First-principles data

| crystal | space group | method | result |
|---|---|---|---|
| MgZnTe2 | Pmn21 | r2SCAN+rVV10 | field gradient Vzz (Mg) -0.25 ×10²¹ V/m²; field gradient's asymmetry (Mg) 0.43; quadrupole coupling size (Mg) 1.20 MHz; highest NQR line (Mg) 0.349 MHz; field gradient Vzz (Zn) 0.32 ×10²¹ V/m²; field gradient's asymmetry (Zn) 0.71 |
| Cs5PTe | P4/mmm | r2SCAN+rVV10 | field gradient Vzz (P) 0.53 ×10²¹ V/m²; field gradient's asymmetry (P) 0.00; field gradient Vzz (Te) -1.31 ×10²¹ V/m²; field gradient's asymmetry (Te) 0.00 |
| CrRh2Pt8 | C2/m | DFT (r2SCAN) | field gradient Vzz (Cr) 0.99 ×10²¹ V/m²; field gradient's asymmetry (Cr) 0.41; quadrupole coupling size (Cr) 3.58 MHz; highest NQR line (Cr) 1.84 MHz; field gradient Vzz (Rh) -0.99 ×10²¹ V/m² |
| Zr6Ru7Al16 | Fm-3m | DFT (r2SCAN) | field gradient Vzz (Zr) 10.3 ×10²¹ V/m²; field gradient's asymmetry (Zr) 0.00; quadrupole coupling size (Zr) 43.7 MHz; highest NQR line (Zr) 13.1 MHz |
| Na4CdH6 | Cc | DFT (r2SCAN) | field gradient Vzz (Cd) -4.40 ×10²¹ V/m²; field gradient's asymmetry (Cd) 0.98 |
| Ba2Pt6GaB | R-3m | DFT (r2SCAN) | field gradient Vzz (Ba) -2.81 ×10²¹ V/m²; field gradient's asymmetry (Ba) 0.00; quadrupole coupling size (Ba) 16.1 MHz; highest NQR line (Ba) 8.03 MHz; field gradient Vzz (Ga) -11.6 ×10²¹ V/m²; field gradient's asymmetry (Ga) 0.00 |
| Na8HfP4 | Fd-3m | DFT (r2SCAN) | field gradient Vzz (Hf) 0.00 ×10²¹ V/m²; field gradient Vzz (P) -2.81 ×10²¹ V/m²; field gradient's asymmetry (P) 0.00 |
| Lu2TiO5 | Pnma | DFT (r2SCAN) | field gradient Vzz (Ti) -4.89 ×10²¹ V/m²; field gradient's asymmetry (Ti) 0.13; quadrupole coupling size (Ti) 29.2 MHz; highest NQR line (Ti) 6.24 MHz |
| Mn2Pd6Ag | C2/m | DFT (r2SCAN) | field gradient Vzz (Mn) -0.66 ×10²¹ V/m²; field gradient's asymmetry (Mn) 0.00; quadrupole coupling size (Mn) 5.27 MHz; highest NQR line (Mn) 1.58 MHz; field gradient Vzz (Ag) -4.03 ×10²¹ V/m²; field gradient's asymmetry (Ag) 0.02 |
| LaAg5Ga2 | Immm | DFT (r2SCAN) | field gradient Vzz (La) -8.71 ×10²¹ V/m²; field gradient's asymmetry (La) 0.57; quadrupole coupling size (La) 43.4 MHz; highest NQR line (La) 8.99 MHz; field gradient Vzz (Ga) -3.82 ×10²¹ V/m²; field gradient's asymmetry (Ga) 0.88 |
| BiNiSe | P213 | DFT (r2SCAN) | field gradient Vzz (Bi) 76.9 ×10²¹ V/m²; field gradient's asymmetry (Bi) 0.00; quadrupole coupling size (Bi) 785 MHz; highest NQR line (Bi) 131 MHz; field gradient Vzz (Ni) -0.23 ×10²¹ V/m²; field gradient's asymmetry (Ni) 0.00 |
| MgMn2S4 | P2/m | DFT (r2SCAN) | field gradient Vzz (Mg) -1.59 ×10²¹ V/m²; field gradient's asymmetry (Mg) 0.27; quadrupole coupling size (Mg) 7.65 MHz; highest NQR line (Mg) 2.26 MHz |